DFT results

MgO$_{4}$Zn$_{3}$ (R3m, rhombohedral) / MACE-MPA-0+D3(BJ) (machine-learned potential) / unit cell volume (hexagonal axes): 290.4 Å³ / number of atoms in the cell: 24 / volume per atom: 12.10 Å³
W / SG4 / unit cell volume: 31.49 Å³ / number of atoms in the cell: 2
AsClSe (P3m1, trigonal) / vdW-DF-C09 / cell volume: 69.46 Å³ / number of formula units Z: 1
Ru$_{3}$W$_{2}$ (I4/mmm, tetragonal) / PET-MAD-S 1.6 (machine-learned potential) / unit cell volume: 146.2 Å³ / number of formula units Z: 2 / volume per atom: 14.62 Å³
CaF$_{6}$InNa (P3, trigonal) / PBEsol / cell volume V: 104.3 Å³ / number of atoms in the cell: 9
BeCd$_{2}$Se$_{8}$Zn$_{5}$ (R3m, rhombohedral) / MACE-MPA-0 (machine-learned potential) / unit-cell volume (hexagonal axes, 48 atoms): 1171 Å³
Ti2V2C3 (R3m) / r2SCAN / cell volume V (hexagonal axes, 21 atoms): 223.4 Å³ / volume per atom: 10.64 Å³
In6AlGaSe6S2 (P1) / HSE06+D3 / cell volume: 448.7 Å³ / number of atoms in the cell: 16
GaO$_{4}$Sb (P2/c, monoclinic) / r2SCAN / cell volume (Z = 2): 126.8 Å³ / volume per atom: 10.56 Å³
ScTa$_{3}$Zr$_{2}$ (P$\bar{6}$2m, hexagonal) / r2SCAN+SOC / unit-cell volume: 122.7 Å³ / number of atoms in the cell: 6
Cd$_{2}$GaTb (Fm$\bar{3}$m, cubic) / PBEsol / volume of the conventional unit cell: 343.3 Å³ / number of formula units Z: 4 / volume per atom: 21.46 Å³
CGe$_{4}$Si (P3m1, trigonal) / LDA / volume of the conventional unit cell (6 atoms): 111.0 Å³ / volume per atom: 18.50 Å³
Cl$_{6}$MnRb$_{2}$V (Fm$\bar{3}$m, cubic) / PBE / cell volume V: 1022 Å³ / number of formula units Z: 4
MgSm3Y2 (P4/mmm) / PBEsol / unit cell volume (Z = 1): 188.2 Å³ / volume per atom: 31.37 Å³
Al$_{2}$NbPtW$_{4}$ (Pm, monoclinic) / HSEsol+SOC / unit cell volume: 122.4 Å³ / number of atoms in the cell: 8
AgInS$_{4}$Zn$_{2}$ (I$\bar{4}$, tetragonal) / HSE06 / unit cell volume: 354.6 Å³ / number of formula units Z: 2